Calculated properties

Formula	Symmetry	Theory	Remark	Total magnetic moment [μB per formula unit]
Fe-Pt-Pd-Rh compound Fe2PtPd3Rh2	Pmmm, #47	MS-B86bl	another spin order may be lower	9.20
PbLaBi3Nb2O11Te	P2_1, #4	r2SCAN	-	0.00
Y3Co3In	Cmcm	r2SCAN	-	0.00
CsTlMnCl4Br2	I-4m2, #119	PBEsol+SOC	another spin order may be lower	3.01
Ca2AsO3N	Pnma	r2SCAN	-	0.00
MgZnSi2P4	I-4, #82	r2SCAN	-	0.00
LiMn2Pd3	P2/m	r2SCAN	-	0.00
manganese zinc nitride Mn7ZnN2	P4/mmm, #123	r2SCAN	-	11.54
Mn-Pb compound MnPb2	I4/mcm, #140	LDA	not the ground state	3.46
Ni2Ge (dinickel germanide)	P6_3/mmc, #194	r2SCAN	-	0.00
Ni-Pd compound NiPd	R-3m, #166	r2SCAN	-	1.15
Sr-Co-Ir-Au compound Sr8CoIrAu2	I4/mmm, #139	HSEsol	another spin order may be lower	1.83
HfCo2In	Fm-3m	OFR2	other calculations of this phase find no net moment	1.05
Na-Ca-Bi compound NaCaBi	P6_3/mmc, #194	r2SCAN+rVV10	-	0.00
Ag-Co-Ni compound Ag2Co8Ni	C2/m, #12	PBEsol	another spin order may be lower	13.82
manganese scandium gallium sulfide MnScGaS4	Pnma, #62	r2SCAN	-	0.00